First-principles data

According to DFT (r2SCAN), a (111)-oriented half-Heusler MgNiSb surface (space group F-43m) (outermost layer Sb, subsurface Ni and, on the other side, outermost layer Mg, subsurface Ni) has an avg. surface energy γs of 1.09 J/m^2 and a half the trace of the mean surface stress tensor (tensile positive) of -0.2 N/m. According to DFT (r2SCAN), the (100) surface of La4MgIr (space group F-43m) (ending in 2 Mg over La and, on the other side, ending in 2 Ir over 2 La) has an avg. surface energy γs of 0.89 J/m^2 and a half the trace of the mean surface stress tensor (tensile positive) of 0.6 N/m. According to DFT (r2SCAN), a (100)-oriented ordered NiGe0.75Si0.25 surface (space group P2_1/m) (outermost layer 2 Ge, subsurface Ni and, on the other side, outermost layer GeSi, subsurface 4 Ni) has an avg. surface energy γs of 2.05 J/m^2 and a half the trace of the mean surface stress tensor (tensile positive) of 2.2 N/m. At the DFT (r2SCAN) level, a (01-12)-oriented Ni3In2S2 shandite surface (outermost layer NiIn2, subsurface S and, on the other side, outermost layer S, subsurface 2 Ni) shows an avg. surface energy γs of 0.89 J/m^2 and a half the trace of the mean surface stress tensor (tensile positive) of 0.9 N/m. At the DFT (r2SCAN) level, a (10-10)-oriented Ba12Cl5F19 surface (space group P-62m) (outermost layer F, subsurface BaF and, on the other side, outermost layer Cl, subsurface Ba) shows an avg. surface energy γs of 0.47 J/m^2, a filled surface-state position with respect to the VB maximum of 0.51 eV and a half the trace of the mean surface stress tensor (tensile positive) of 0.2 N/m. At the DFT (r2SCAN) level, a (02-21)-oriented α-Cr5Al8 surface (outermost layer Al, subsurface 2 Cr and, on the other side, outermost layer Cr, subsurface CrAl2) shows an avg. surface energy γs of 1.62 J/m^2 and a half the trace of the mean surface stress tensor (tensile positive) of 0.9 N/m. At the DFT (r2SCAN) level, a (011)-oriented CaLa3Au2 surface (space group Pmc2_1) (outermost layer LaAu, subsurface Ca and, on the other side, outermost layer Au, subsurface CaLa) shows an avg. surface energy γs of 0.88 J/m^2 and a half the trace of the mean surface stress tensor (tensile positive) of 0.9 N/m. At the DFT (r2SCAN) level, a (101)-oriented Sr3Cu2Fe2O5S2 surface (space group I4/mmm) (outermost layer S, subsurface Cu and, on the other side, outermost layer FeO, subsurface O) shows an avg. surface energy γs of 0.95 J/m^2, a filled surface-state position with respect to the VB maximum of 0.34 eV, an unoccupied surface-state depth (Ec − Ess) of 0.17 eV and a half the trace of the mean surface stress tensor (tensile positive) of 1.4 N/m. According to DFT (r2SCAN), a (001)-oriented BaCuN surface (space group C2/c) (outermost layer Ba, subsurface N and, on the other side, outermost layer Ba, subsurface Ba and N) has an avg. surface energy γs of 0.74 J/m^2 and a half the trace of the mean surface stress tensor (tensile positive) of 0.6 N/m. According to DFT (r2SCAN), a (001)-oriented Zr6C2O3N surface (space group C2/m) (outermost layer 3 Zr, subsurface C2N and, on the other side, outermost layer 3 O, subsurface 3 Zr) has an avg. surface energy γs of 1.45 J/m^2 and a half the trace of the mean surface stress tensor (tensile positive) of 0.5 N/m. At the r2SCAN+rVV10 level, a (111)-oriented sulvanite Cu3NbTe4 surface (space group P-43m) (outermost layer Nb, subsurface Te and, on the other side, outermost layer 3 Cu, subsurface 3 Te) shows an avg. surface energy γs of 0.73 J/m^2 and a half the trace of the mean surface stress tensor (tensile positive) of 0.2 N/m. At the DFT (r2SCAN) level, the (110) surface of CuHg2BSe4 (space group I-4) (ending in Se over CuHg and, on the other side, ending in Se over HgB) shows an avg. surface energy γs of 0.28 J/m^2 and a half the trace of the mean surface stress tensor (tensile positive) of 0.4 N/m. At the DFT (r2SCAN) level, a (100)-oriented NdNi4Cd surface (space group F-43m) (outermost layer 2 Ni, subsurface Nd and, on the other side, outermost layer Cd, subsurface 2 Ni) shows an avg. surface energy γs of 1.75 J/m^2 and a half the trace of the mean surface stress tensor (tensile positive) of 1.3 N/m. According to r2SCAN+rVV10, a (100)-oriented ordered InSb0.5P0.5 surface (space group P-4m2) (outermost layer InSb, subsurface InP and, on the other side, outermost layer InP, subsurface InSb) has an avg. surface energy γs of 0.62 J/m^2 and a half the trace of the mean surface stress tensor (tensile positive) of 0.4 N/m. According to DFT (r2SCAN), the (001) surface of La2Ni4GaP3 (space group P-4m2) (ending in half a plane of Ni over La and, on the other side, ending in half a plane of Ni over GaP) has an avg. surface energy γs of 1.57 J/m^2 and a half the trace of the mean surface stress tensor (tensile positive) of 2.5 N/m. At the DFT (r2SCAN) level, the (101) surface of Ni2O(PO4) (space group I4_1/amd) (outermost layer O, subsurface 3 Ni and, on the other side, outermost layer O, subsurface 3 O) shows an avg. surface energy γs of 1.68 J/m^2 and a half the trace of the mean surface stress tensor (tensile positive) of 1.9 N/m.